Experimentally, CrF2 (monoclinic, P21/c) has a density of 3.79 g/cm³. r2SCAN+U+rVV10 predicts that monoclinic chromium difluoride (P21/c, monoclinic) has a density ρ of 4.06 g cm⁻³ and a formation energy ΔEcp relative to the most competing phases of 20 meV/atom.

r2SCAN+rVV10 gives Ba3PbS4 (Pmmm) an enthalpy of formation of -1.99 eV atom⁻¹.

r2SCAN+rVV10 predicts that rhombohedral IrCsO2 (R-3m, rhombohedral) has a density ρ of 10.02 g cm⁻³, a formation energy ΔEcp relative to the most competing phases of 172 meV/atom and a crystal binding energy relative to isolated atoms of 4.54 eV atom⁻¹.

r2SCAN+U predicts that monoclinic Ti3FeNaO8 (Cm, monoclinic) has an enthalpy of formation of -2.86 eV atom⁻¹.

PBEsol+U predicts that tetragonal CuCaF4 (I4/mcm, tetragonal) has a high-frequency dielectric constant of 2.55, a minimum optical vibrational frequency of 95 cm^-1, a frequency of the highest optical mode at the Γ point (LO–TO splitting included) of 552 cm^-1, a total width Δω of the hyperbolic spectral ranges of 201 cm^-1 and a lowest polar transverse optical phonon frequency ωTO of 102 cm^-1.

r2SCAN gives monoclinic CoKSi2O6 (C2/c, monoclinic) a density ρ of 3.63 g cm⁻³, a formation energy ΔEcp relative to the most competing phases of 87 meV/atom and a crystal binding energy relative to isolated atoms of 5.59 eV atom⁻¹.

r2SCAN predicts that AlB2-type titanium diboride (-4.5% biaxial strain in the (0001) plane, other dimensions held) has a product of resistivity and electron mean free path along the c direction of 22.34 10⁻¹⁶ Ω m², an energy difference ΔE with respect to the unstrained lattice of 88.65 meV/atom and a mean in-plane stress σ∥ (positive = tensile) of -40.95 GPa.

PBE+D3(BJ) predicts that a 2D form of trigonal SnSSe (P3m1, trigonal) (1 layer) has a cleavage energy Ecl of 0.34 J/m^2.

Experiment gives LaFeO3 (orthorhombic perovskite, Pnma) a saturation moment per atom of 0.0088 μB (single crystal, in a saturating field, weak ferromagnetic moment of canted antiferromagnet). PBE+U predicts that rhombohedral lanthanum orthoferrite has a magnetic moment per atom of 0.00 μ_B/atom.

PBE predicts that tetragonal Ta2Eu3O3N4 (I4/mmm, tetragonal) has an average volume per atom of 14.0 Å^3/atom.

PBE predicts that cubic GaPd3 (Pm-3m, cubic) has a shear modulus of 41 GPa and an elastic modulus of 113 GPa.

LDA predicts that a sheet of NbS2 (two layers, turned 180°, S over Nb) has an electronic DOS in a window of about ±0.2 eV centered on the Fermi energy of 0.848 states/eV per atom.

r2SCAN predicts that orthorhombic HfCaRbF7 (Cmcm, orthorhombic) has a density ρ of 4.47 g cm⁻³, a formation energy ΔEcp relative to the most competing phases of -9 meV/atom and a crystal binding energy relative to isolated atoms of 5.52 eV atom⁻¹.

HSE06 gives tetragonal TiCoAs2O6 (I-42d, tetragonal) a theoretical VBM–CBM gap of 3.78 eV.

PBE predicts that RbVN2 (I-42d) has an enthalpy of formation of -0.75 eV atom⁻¹.

PBE+rVV10L gives trigonal niobium subcarbide (P-3m1, trigonal) (at 3 GPa) an average volume per atom of 13.9 Å^3/atom.

QSGW with the vertex predicts that monoclinic LiNa2PO4 (Pc, monoclinic) has an Eg (QSGW with vertex corrections) of 9.76 eV and a smallest direct gap in vertex-corrected quasiparticle self-consistent GW of 9.87 eV.

HSE06@PBE gives dolomite CaMgC2O6 (R-3) (at 3 GPa) a theoretical VBM–CBM gap of 7.30 eV.

r2SCAN+rVV10, for the best-conducting or the mean polarisation predicts that tetragonal ordered NaMg0.5Hg0.5Sn (P4/mmm, tetragonal) has a lowest plasmon excitation energy (polarization-averaged or polarized along the best-conducting direction) of 11.22 eV.

PBE+D3(BJ) gives a 2D form of monoclinic ordered Sc2Se1.5Te1.5 (P2/m, monoclinic) (2 layers) a cleavage energy Ecl of 0.42 J/m^2.

PBEsol predicts that ZnHgSSe (R3m) (-1% biaxial strain in the (0001) plane) has an energy difference ΔE with respect to the unstrained lattice of 1.845 meV/atom and a mean in-plane stress σ∥ (positive = tensile) of -1.068 GPa.

LDA gives a 2D form of rhombohedral indium monoselenide (1 layer) a cleavage energy Ecl of 0.17 J/m^2.

linear response in PBEsol predicts that Ta2V3Os (R-3m) has a λep of 0.38.

PBEsol+DMFT at 600 K with a fixed double counting, paramagnetic predicts that ZrCoP (Pnma) (double counting: fixed, kelvin: 600) has a gap in the paramagnetic DMFT spectral function of 0.0 eV, a mass enhancement m*/m from DFT+DMFT of 1.2, a γ_DMFT per f.u. of 1.0 mJ/(mol K²), a largest dynamically screened local magnetic moment along a single axis in the paramagnetic phase (DMFT) of 0.1 μ_B and a maximum DMFT instantaneous local moment √⟨m_z²⟩ of 1.39 μ_B.